Simulation summary

With DFT-r2SCAN, we obtain for Cu$_2$Th$_9$P$_2$O$_{16}$ (R$\bar{3}$m) a total magnetic moment per formula unit of 0.00 μB.
Calculations on CuAu-I-type Ga$_2$SbAs with DFT-HSE06 yield a total magnetic moment per formula unit of 0.00 μB.
With DFT-r2SCAN, we obtain for Mg$_2$TiO$_3$ (P$\bar{6}$m2) a total magnetic moment per formula unit of 0.00 μB.
Calculations on K$_2$CoO$_2$ (Ibam) with r2SCAN+rVV10 yield a total magnetic moment per formula unit of 0.00 μB.